Calculated properties

According to r²SCAN, RuRhAl<sub>2</sub> (P4/mmm) has an average net Bader charge per Ru atom of -2.25 e, an average net Bader charge per Rh atom of -1.92 e and an average net Bader charge per Al atom of 2.08 e.
According to r2SCAN + spin-orbit coupling, hole carriers in AgZn<sub>2</sub>InS<sub>4</sub> (I-42m) has a thermopower at 900 K for a doping level of 1e+18 cm⁻³ of 769 μV K⁻¹, a thermopower at 900 K for a doping level of 1e+19 cm⁻³ of 571 μV K⁻¹, a thermopower at 900 K for a doping level of 1e+20 cm⁻³ of 375 μV K⁻¹ and a thermopower at 900 K for a doping level of 1e+21 cm⁻³ of 191 μV K⁻¹.